Calculated properties

Experiment gives IK (Fm-3m) a density of 3.13 g/cm³ (B1) and a cohesive energy of 124.3 kcal/mol, or 2.695 eV per atom (298 K). We ran r2SCAN+rVV10 on rock-salt IK and found that its mass density is 3.21 g/cm³, its energy relative to competing phases is -277 meV/atom and its E_coh is 2.88 eV per atom.
We ran r2SCAN meta-GGA on cubic Cs3AlF6 (Fm-3m) and found that its ΔE_f is -3.41 eV per atom.